With HSE06 hybrid DFT, we obtain for the C8H12Cu2O8P2 (001) surface in P21/c (H (out of H2P) termination above H (out of HO), HO, a half-occupied layer of C, O (out of HO), HP (out of H2P) and CH, from the bulk band edges) a surface ionization energy of 7.19 eV. With r2SCAN meta-GGA, we obtain for the Ba1 Cu1 O3 Sr1 (001) surface in C2/m (Ba termination above O, from the bulk band edges) (remark: The ionisation energy lies outside the usual range, so it may be wrong) a surface ionization energy of 1.58 eV. With HSE06 hybrid DFT, we obtain for the ottemannite tin sesquisulfide (100) surface (Sn (out of SnS) termination above S (out of SnS), S, Sn (out of SnS), S (out of SnS) and SnS, from the bulk band edges) a surface ionization energy of 4.96 eV. Measurements on Sn2S3 (Pnma) find a surface ionisation energy of 4.66 eV (single crystal, 300 K, XPS). Calculations on the (001) surface of HgCdSbBr in Pmma with r2SCAN+rVV10 yield a surface ionization energy of 5.68 eV. Calculations on the Ag1 La1 S1 Te1 (10-17) surface in R-3m (S termination above Te, from the bulk band edges) with HSE06 hybrid DFT yield a surface ionization energy of 5.63 eV. With r2SCAN meta-GGA, we obtain for the pyrochlore yttrium pyrogermanate (211) surface in Fd-3m a surface ionization energy of 6.03 eV. With r2SCAN+rVV10, we obtain for the Cd1 Hg2 Mg1 Se4 (110) surface in I-42m (MgCdSe2 termination above Hg2Se2, from the bulk band edges) a surface ionization energy of 5.74 eV.